* CaMn2O8 in P-3m1: r²SCAN+rVV10 unit cell volume (Z = 1) 154.2 Å³
* cubic SnTe: PBEsol unit cell volume 248.2 Å³, number of atoms in the cell 8